Simulation summary

Q: What does r2SCAN+rVV10 give for Pm-3m LaAlO3(110) on Fm-3m HfN(100) (remark: this method missed its lab check)?
A: The bulk-crystal DC dielectric constant of the film material in the thickness direction is 29.5 and the optical dielectric constant of the film's bulk crystal along the film normal is 4.48.